compound; symmetry; theory; cell volume V (4 atoms) [Å³]
HfTiZn2; P4mm; OFR2; 65.69